1. K2V2Sb2O7 in P-3m1: PBE+U cell volume V (Z = 1) 262.6 Å³
2. Pt3CdAg in P2/m: HSE06 unit cell volume (Z = 2) 161.4 Å³